At the rMS-RPBEl level, ScGe2NbO8 in I-4, no. 82 (remark: doubtful) shows a mean electron mass of 2.10 electron masses.
According to r2SCAN, Hg4PbS5 in I-4m2, no. 119 has a mean electron mass of 0.15 electron masses.
According to HSE06, ZnSr3Hg4O8 in R-3m, no. 166 (remark: doubtful) has a mean electron mass of 0.62 electron masses.
At the r2SCAN level, BaCeCrN4 in P21/m shows a mean electron mass of 12.00 electron masses.